orthorhombic Mg2 N4 Si1 Ti1 in Pmn21, ε_biax = +0.5% in the (001) plane
functional: HSE06
first-shell Mg bond distance (max.): 2.126 Å
perpendicular strain ε_⊥ along the (001) normal: -0.511 %

orthorhombic Mg2 Ni1 O3 in Immm
functional: HSE06
first-shell Mg bond distance (max.): 2.096 Å